{"compound": "PdYb3", "space_group": "#62", "system": "isolated As solute atom", "method": "r²SCAN", "remark": "it replaces Pd; with a chemical potential of -2.06 eV for the replaced atom", "enthalpy of solution from the pure element [eV]": -2.97}
{"compound": "MnP-type NiSi", "system": "isolated Ge solute atom", "method": "r²SCAN", "remark": "it replaces Si; with a chemical potential of -0.31 eV for the replaced atom", "enthalpy of solution from the pure element [eV]": 0.21}
{"compound": "MoRu7", "space_group": "#187", "system": "isolated Ba solute atom", "method": "r²SCAN", "remark": "it replaces Mo; with a chemical potential of -0.29 eV for the replaced atom", "enthalpy of solution from the pure element [eV]": 5.49}
{"compound": "AlCNb2 MAX phase", "system": "dilute N(C) defect", "method": "r²SCAN", "remark": "with a chemical potential of -1.0 eV for the replaced atom", "enthalpy of solution from the pure element [eV]": -1.87}